Mn5V4Si (P4/mmm, No. 123); r2SCAN; V_zz at the Si nucleus -2.20 ×10²¹ V/m²; η_Q(Si) 0.00
Nb3Bi5O15 (Pnc2, No. 30), oxygen vacancy defect (Vac_O), site 4c at 0.48 0.25 0.36; HSE06 (remark: further charges may be stable; The perfect crystal gains by a distortion that a defect or a carrier set off in another calculation, so it is probably unstable at 0 K, and these numbers are for the undistorted form); double donor level (2+/1+) above E_v 2.54 eV; double donor level (2+/1+) below E_c 0.01 eV; donor level (1+/0) above E_v 2.56 eV; donor level (1+/0) below E_c 0.00 eV
La2SbTe (Pmmn, No. 59); r²SCAN+rVV10; bulk resistivity times mean free path along the axis where the product is largest 24.9 ×10⁻¹⁶ Ω m²
Ca11(CN2)2N6 (P42/mnm), at 300 K; r2SCAN; cubic anharmonic force as a percentage of the harmonic force at classical thermal displacements 17; coherences' conductivity κ_C as a percentage of total lattice thermal conductivity 32